First-principles data

With r2SCAN, we obtain for Ti4MgN2 in Cmcm a volume of the conventional unit cell (28 atoms) of 364.8 Å³ and a volume per atom of 13.03 Å³.

With PET-OMat-S (machine-learned potential), we obtain for Ag3CsO2 in P-3m1 a volume of the conventional unit cell (Z = 1) of 165.5 Å³.

With r2SCAN, we obtain for Mo3V2Nb4 in P-3m1 a volume of the conventional unit cell (Z = 1) of 144.9 Å³.

Calculations on Rb2AsTe3 in P2 with r²SCAN+rVV10 yield a volume of the conventional unit cell of 469.8 Å³ and a number of formula units Z of 2.

With SevenNet-0 (machine-learned potential), we obtain for delafossite YCuO2 in R-3m a volume of the conventional unit cell (hexagonal axes, 12 atoms) of 189.2 Å³.

Calculations on BiCdO2I in Cc with r²SCAN+rVV10 yield a volume of the conventional unit cell (Z = 4) of 427.8 Å³.

With r2SCAN, we obtain for In3Pt2 in P-3m1 a volume of the conventional unit cell (5 atoms) of 100.5 Å³.

Calculations on B3Sb2P in Cmc21 with PET-OMat-S+D3(BJ) (machine-learned potential) yield a volume of the conventional unit cell (Z = 4) of 368.6 Å³.

With PBEsol, we obtain for NbTiH4 in R-3m a volume of the conventional unit cell (hexagonal axes) of 132.2 Å³ and a number of formula units Z of 3.

Calculations on AlScN2 in P4/mmm with PBE yield a volume of the conventional unit cell of 40.68 Å³ and a number of formula units Z of 1.

Calculations on CaBi2S4 in R-3m with SevenNet-l3i5+D3(BJ) (machine-learned potential) yield a volume of the conventional unit cell (hexagonal axes) of 512.7 Å³, a number of formula units Z of 3 and a volume per atom of 24.41 Å³.

Calculations on W2SSe3 in P-1 with r²SCAN+rVV10 yield a volume of the conventional unit cell (12 atoms) of 252.8 Å³.

With HSE06, we obtain for RhNi3Nb4 in Pmmm a volume of the conventional unit cell of 114.2 Å³, a number of atoms in the cell of 8 and a volume per atom of 14.28 Å³.

Calculations on Sn8CrGe7F48 in Fmmm with r²SCAN0 yield a volume of the conventional unit cell (Z = 4) of 4562 Å³.

Calculations on Mg7Cu2O10 in C2/m with r²SCAN+rVV10 yield a volume of the conventional unit cell (Z = 2) of 360.6 Å³.

With LDA, we obtain for SnCu10Ge in C2/m a volume of the conventional unit cell of 290.2 Å³ and a number of formula units Z of 2.

Calculations on TaNbC2 in P-6m2 with PET-OMat-S (machine-learned potential) yield a volume of the conventional unit cell (12 atoms) of 140.2 Å³.

Calculations on MgHgSi2As4 in Ama2 with PBEsol yield a volume of the conventional unit cell (32 atoms) of 764.7 Å³.

Calculations on InAuNi2 in P4/mmm with LDA yield a volume of the conventional unit cell of 55.07 Å³, a number of formula units Z of 1 and a volume per atom of 13.77 Å³.

Calculations on Pt4Sr2Si3 in I-4m2 with LAK yield a volume of the conventional unit cell of 360.8 Å³, a number of atoms in the cell of 18 and a volume per atom of 20.05 Å³.

Calculations on Sc2Te in I4/mmm with HISS yield a volume of the conventional unit cell of 268.8 Å³, a number of atoms in the cell of 12 and a volume per atom of 22.40 Å³.

Calculations on Cu2PtPdO4 in P2/m with r2SCAN yield a volume of the conventional unit cell of 88.67 Å³ and a number of formula units Z of 1.

Calculations on wurtzite LaN with r²SCAN+SOC yield a volume of the conventional unit cell (4 atoms) of 87.64 Å³ and a volume per atom of 21.91 Å³.

With r2SCAN, we obtain for Ni3Ba3As4 in Fmmm a volume of the conventional unit cell (80 atoms) of 1970 Å³.